Computed values

Within DFT (r2SCAN), Sr2Cu4Ge3Sb in P-4m2 (remark: metallic, and in good metals electrons carry most of the heat) is found to have a bulk over shear modulus of 2.12, a longitudinal sound speed of 4.35 km/s, a transverse sound speed of 2.34 km/s, a mean sound speed of 2.61 km/s, a Debye temperature of 289 K and a minimum lattice thermal conductivity of 0.70 W/(m K).
Within r2SCAN+rVV10, Na$_{2}$Ga$_{2}$GeSe$_{6}$ in Fdd2 is found to have a bulk over shear modulus of 3.04, a longitudinal sound speed of 3.08 km/s, a transverse sound speed of 1.47 km/s, a mean sound speed of 1.66 km/s, a Debye temperature of 165 K and a minimum lattice thermal conductivity of 0.38 W/(m K).
Ca$_{7}$Mg$_{6}$Si$_{14}$ in P6/mmm was studied in DFT (r2SCAN) (remark: metallic, and in good metals electrons carry most of the heat), where its bulk over shear modulus equals 1.36, its longitudinal sound speed equals 6.99 km/s, its transverse sound speed equals 4.26 km/s, its mean sound speed equals 4.71 km/s, its Debye temperature equals 496 K and its minimum lattice thermal conductivity equals 1.1 W/(m K).
Y$_{5}$HfRh$_{6}$ in Immm was studied in DFT (r2SCAN) (remark: metallic, and in good metals electrons carry most of the heat), where its bulk over shear modulus equals 3.73, its longitudinal sound speed equals 4.38 km/s, its transverse sound speed equals 1.95 km/s, its mean sound speed equals 2.20 km/s, its Debye temperature equals 243 K and its minimum lattice thermal conductivity equals 0.64 W/(m K).
BaY$_{2}$Se$_{4}$ in Cmcm was studied in r2SCAN+rVV10, where its bulk over shear modulus equals 1.96, its longitudinal sound speed equals 4.29 km/s, its transverse sound speed equals 2.36 km/s, its mean sound speed equals 2.63 km/s, its Debye temperature equals 256 K and its minimum lattice thermal conductivity equals 0.53 W/(m K).
RhPt$_{4}$ in R-3m was studied in DFT (r2SCAN) (remark: metallic, and in good metals electrons carry most of the heat), where its bulk over shear modulus equals 3.29, its longitudinal sound speed equals 4.32 km/s, its transverse sound speed equals 2.01 km/s, its mean sound speed equals 2.26 km/s, its Debye temperature equals 273 K and its minimum lattice thermal conductivity equals 0.76 W/(m K).
TiNi$_{2}$Zn$_{3}$ in Fd-3m was studied in DFT (r2SCAN) (remark: metallic, and in good metals electrons carry most of the heat), where its bulk over shear modulus equals 2.74, its longitudinal sound speed equals 5.05 km/s, its transverse sound speed equals 2.50 km/s, its mean sound speed equals 2.81 km/s, its Debye temperature equals 352 K and its minimum lattice thermal conductivity equals 0.99 W/(m K).
ZnAl$_{2}$Te$_{2}$Se$_{2}$ in P1 was studied in r2SCAN+rVV10, where its bulk over shear modulus equals 1.68, its longitudinal sound speed equals 3.99 km/s, its transverse sound speed equals 2.30 km/s, its mean sound speed equals 2.55 km/s, its Debye temperature equals 253 K and its minimum lattice thermal conductivity equals 0.53 W/(m K).